{"formula": "K3AlP2", "sg": "P-1", "xc": "r2SCAN+rVV10 shifted to the HSE06 gap", "computed excess of the optical onset over the energy gap [eV]": 0.41, "direct optical absorption onset E_onset at 10 μm⁻¹ [eV]": 2.85, "direct contribution to the absorption coefficient at 589 nm [per μm]": 2.6, "ideal PCE at 0.5 μm absorber thickness (direct transitions only) [%]": 20.4}
{"formula": "RuBrCl5", "sg": "C2/c", "xc": "r2SCAN+rVV10 shifted to the HSE06 gap", "computed excess of the optical onset over the energy gap [eV]": 0.02, "direct optical absorption onset E_onset at 10 μm⁻¹ [eV]": 2.07, "ideal PCE at 0.5 μm absorber thickness (direct transitions only) [%]": 24.0}
{"formula": "Li2BaAs2", "sg": "I4/mmm", "xc": "r2SCAN shifted to the HSE06 gap", "computed excess of the optical onset over the energy gap [eV]": 0.56, "direct contribution to the absorption coefficient at 589 nm [per μm]": 26, "ideal PCE at 0.5 μm absorber thickness (direct transitions only) [%]": 12.6}
{"formula": "Mn3Ti3Te2O16", "sg": "Cm", "xc": "r2SCAN+U shifted to the HSE06 gap", "computed excess of the optical onset over the energy gap [eV]": 0.07, "direct optical absorption onset E_onset at 10 μm⁻¹ [eV]": 3.99, "direct contribution to the absorption coefficient at 589 nm [per μm]": 0.59, "ideal PCE at 0.5 μm absorber thickness (direct transitions only) [%]": 19.4}
{"formula": "FrYPo2", "sg": "P63/mmc", "xc": "r2SCAN shifted to the HSE06 gap + SOC", "computed excess of the optical onset over the energy gap [eV]": 0.42, "direct optical absorption onset E_onset at 10 μm⁻¹ [eV]": 1.86, "direct contribution to the absorption coefficient at 589 nm [per μm]": 25, "ideal PCE at 0.5 μm absorber thickness (direct transitions only) [%]": 20.5}
{"formula": "MnTe", "sg": "P21/m", "xc": "r2SCAN+rVV10 shifted to the HSE06 gap", "computed excess of the optical onset over the energy gap [eV]": 0.56, "direct optical absorption onset E_onset at 10 μm⁻¹ [eV]": 2.29, "direct contribution to the absorption coefficient at 589 nm [per μm]": 4.5, "ideal PCE at 0.5 μm absorber thickness (direct transitions only) [%]": 19.8}
{"formula": "Mg3Si9B36C", "sg": "R3m", "xc": "r2SCAN shifted to the HSE06 gap", "computed excess of the optical onset over the energy gap [eV]": 0.53, "direct optical absorption onset E_onset at 10 μm⁻¹ [eV]": 3.27, "direct contribution to the absorption coefficient at 589 nm [per μm]": 0.85, "ideal PCE at 0.5 μm absorber thickness (direct transitions only) [%]": 15.6}
{"formula": "Cs3NaCr2Br9", "sg": "P-3m1", "xc": "r2SCAN+U+rVV10 shifted to the HSE06 gap", "computed excess of the optical onset over the energy gap [eV]": 0.02, "direct optical absorption onset E_onset at 10 μm⁻¹ [eV]": 0.56, "direct contribution to the absorption coefficient at 589 nm [per μm]": 5.4, "ideal PCE at 0.5 μm absorber thickness (direct transitions only) [%]": 9.4}
{"formula": "BaAgNpO5", "sg": "C2/c", "xc": "r2SCAN shifted to the HSE06 gap", "computed excess of the optical onset over the energy gap [eV]": 0.06, "direct optical absorption onset E_onset at 10 μm⁻¹ [eV]": 3.03, "direct contribution to the absorption coefficient at 589 nm [per μm]": 0.00, "ideal PCE at 0.5 μm absorber thickness (direct transitions only) [%]": 10.7}
{"formula": "Sr2AgCl6", "sg": "P21/c", "xc": "r2SCAN+rVV10 shifted to the HSE06 gap", "computed excess of the optical onset over the energy gap [eV]": 0.18, "direct optical absorption onset E_onset at 10 μm⁻¹ [eV]": 1.78, "direct contribution to the absorption coefficient at 589 nm [per μm]": 0.00, "ideal PCE at 0.5 μm absorber thickness (direct transitions only) [%]": 19.3}
{"formula": "Rb3KCu2Sb2", "sg": "Pm", "xc": "r2SCAN+rVV10 shifted to the HSE06 gap", "computed excess of the optical onset over the energy gap [eV]": 0.43, "direct optical absorption onset E_onset at 10 μm⁻¹ [eV]": 2.60, "direct contribution to the absorption coefficient at 589 nm [per μm]": 0.63, "ideal PCE at 0.5 μm absorber thickness (direct transitions only) [%]": 17.4}
{"formula": "K2PdICl3", "sg": "Amm2", "xc": "r2SCAN+rVV10 shifted to the HSE06 gap", "computed excess of the optical onset over the energy gap [eV]": 0.95, "direct optical absorption onset E_onset at 10 μm⁻¹ [eV]": 3.24, "direct contribution to the absorption coefficient at 589 nm [per μm]": 0.012, "ideal PCE at 0.5 μm absorber thickness (direct transitions only) [%]": 5.2}
{"formula": "NaMnPaS4", "sg": "Imma", "xc": "r2SCAN shifted to the HSE06 gap", "computed excess of the optical onset over the energy gap [eV]": 0.11, "direct optical absorption onset E_onset at 10 μm⁻¹ [eV]": 2.60, "direct contribution to the absorption coefficient at 589 nm [per μm]": 0.00, "ideal PCE at 0.5 μm absorber thickness (direct transitions only) [%]": 15.4}
{"formula": "Cs2Hg2NiBr8", "sg": "P-1", "xc": "r2SCAN+U+rVV10 shifted to the HSE06 gap", "computed excess of the optical onset over the energy gap [eV]": 0.36, "direct optical absorption onset E_onset at 10 μm⁻¹ [eV]": 3.57, "direct contribution to the absorption coefficient at 589 nm [per μm]": 0.00, "ideal PCE at 0.5 μm absorber thickness (direct transitions only) [%]": 2.6}
{"formula": "Rb3Sc3HfS8", "sg": "R-3m", "xc": "r2SCAN+rVV10 shifted to the HSE06 gap", "computed excess of the optical onset over the energy gap [eV]": 0.89, "direct optical absorption onset E_onset at 10 μm⁻¹ [eV]": 3.47, "direct contribution to the absorption coefficient at 589 nm [per μm]": 0.00, "ideal PCE at 0.5 μm absorber thickness (direct transitions only) [%]": 3.3}
{"formula": "CaNi2O3(O2)", "sg": "Pmmn", "xc": "r2SCAN+U shifted to the HSE06 gap", "computed excess of the optical onset over the energy gap [eV]": 0.05, "direct optical absorption onset E_onset at 10 μm⁻¹ [eV]": 1.96, "ideal PCE at 0.5 μm absorber thickness (direct transitions only) [%]": 24.4}
{"formula": "La2Hf2O5Te2", "sg": "I4/mmm", "xc": "r2SCAN shifted to the HSE06 gap + SOC", "computed excess of the optical onset over the energy gap [eV]": 0.16, "direct optical absorption onset E_onset at 10 μm⁻¹ [eV]": 3.25, "direct contribution to the absorption coefficient at 589 nm [per μm]": 2.2, "ideal PCE at 0.5 μm absorber thickness (direct transitions only) [%]": 21.5}
{"formula": "C18H9BBrF2N3", "sg": "P-1", "xc": "r2SCAN+rVV10 shifted to the HSE06 gap", "computed excess of the optical onset over the energy gap [eV]": 0.07, "direct optical absorption onset E_onset at 10 μm⁻¹ [eV]": 2.23, "direct contribution to the absorption coefficient at 589 nm [per μm]": 0.00, "ideal PCE at 0.5 μm absorber thickness (direct transitions only) [%]": 12.5}
{"formula": "YWN3", "sg": "C2/m", "xc": "r2SCAN shifted to the HSE06 gap", "computed excess of the optical onset over the energy gap [eV]": 0.28, "direct optical absorption onset E_onset at 10 μm⁻¹ [eV]": 2.70, "direct contribution to the absorption coefficient at 589 nm [per μm]": 3.7, "ideal PCE at 0.5 μm absorber thickness (direct transitions only) [%]": 23.3}
{"formula": "NaUI4Cl2", "sg": "C2", "xc": "r2SCAN+U shifted to the HSE06 gap", "computed excess of the optical onset over the energy gap [eV]": 0.05, "direct optical absorption onset E_onset at 10 μm⁻¹ [eV]": 2.14, "direct contribution to the absorption coefficient at 589 nm [per μm]": 8.4, "ideal PCE at 0.5 μm absorber thickness (direct transitions only) [%]": 22.9}
{"formula": "BaCaCo2Fe2O7", "sg": "P1", "xc": "r2SCAN+U shifted to the HSE06 gap", "computed excess of the optical onset over the energy gap [eV]": 0.59, "direct optical absorption onset E_onset at 10 μm⁻¹ [eV]": 4.00, "direct contribution to the absorption coefficient at 589 nm [per μm]": 0.00, "ideal PCE at 0.5 μm absorber thickness (direct transitions only) [%]": 7.3}
{"formula": "CuFeCm2O6", "sg": "P21/c", "xc": "r2SCAN+U shifted to the HSE06 gap", "computed excess of the optical onset over the energy gap [eV]": 0.24, "direct optical absorption onset E_onset at 10 μm⁻¹ [eV]": 1.89, "direct contribution to the absorption coefficient at 589 nm [per μm]": 38, "ideal PCE at 0.5 μm absorber thickness (direct transitions only) [%]": 21.9}
{"formula": "InF", "sg": "Aem2", "xc": "r2SCAN+rVV10 shifted to the HSE06 gap", "computed excess of the optical onset over the energy gap [eV]": 0.76, "direct optical absorption onset E_onset at 10 μm⁻¹ [eV]": 2.48, "direct contribution to the absorption coefficient at 589 nm [per μm]": 0.00, "ideal PCE at 0.5 μm absorber thickness (direct transitions only) [%]": 9.7}
{"formula": "RbMn3O8", "sg": "C2/m", "xc": "r2SCAN+U shifted to the HSE06 gap", "computed excess of the optical onset over the energy gap [eV]": 0.09, "direct optical absorption onset E_onset at 10 μm⁻¹ [eV]": 0.96, "ideal PCE at 0.5 μm absorber thickness (direct transitions only) [%]": 26.8}